DFT results

Compound & Space group & Functional & Centre of the most intense infrared absorption band [cm⁻¹] & Absolute infrared intensity of the most intense band [km/mol] & Total infrared absorption intensity [km/mol] & Maximum polar-mode LO frequency ω$_{LO}$ [cm⁻¹] \\
\hline
Sr$_{6}$CdZr(BO$_{3}$)$_{6}$ & No. 148 & DFT-r2SCAN & 1158 & 7517 & 25718 & 1373 \\
BaMo2(P2O7)2 & C2/c & r2SCAN+U and HSE06 & 1136 & 2163 & 17028 & 1244 \\
ZnBeTe$_{2}$ & No. 115 & r2SCAN+rVV10 and r2SCAN & 406 & 674 & 1098 & 484 \\
CaFe$_{2}$O(BO$_{3}$)$_{2}$ & No. 155 & r2SCAN+U and HSE06 & 1234 & 6155 & 10501 & 1372 \\
Cu$_{4}$MnSi$_{2}$S$_{7}$ & No. 5 & r2SCAN and PBEsol+U & 525 & 1053 & 4225 & 551 \\
SrMg$_{2}$Sb$_{2}$ & No. 164 & r2SCAN+rVV10 and r2SCAN & 221 & 773 & 1347 & 265 \\
orthorhombic LaCrO3 (lanthanum chromium oxide) & Pnma & r2SCAN+U and HSE06 & 401 & 818 & 5047 & 718 \\
MgFeTeO$_{6}$ & No. 149 & r2SCAN+U and HSE06 & 492 & 3067 & 6901 & 725 \\
PbRe$_{2}$O$_{8}$ (lead perrhenate) & No. 157 & DFT-r2SCAN & 883 & 2766 & 6411 & 1015 \\
Zn$_{2}$GeTe$_{4}$ & No. 121 & r2SCAN+rVV10 and r2SCAN & 179 & 352 & 851 & 233 \\
BaSn(OH)$_{6}$ (barium hydroxystannate) & No. 14 & DFT-r2SCAN & 3299 & 1419 & 9210 & 3784 \\
Hg$_{3}$AsS$_{4}$Cl & No. 186 & DFT-r2SCAN & 203 & 682 & 2244 & 383 \\
AgCrF$_{4}$ & No. 14 & r2SCAN+U and HSE06 & 558 & 567 & 1812 & 672 \\
Eu$_{2}$BN$_{2}$Br & No. 166 & PBEsol+U & 1728 & 2090 & 3569 & 1783 \\
HfZrO$_{4}$ (HZO) & No. 115 & DFT-r2SCAN & 452 & 3483 & 6942 & 735 \\
KCa(CO3)F & P-6m2 & DFT-r2SCAN & 1474 & 2327 & 3488 & 1557 \\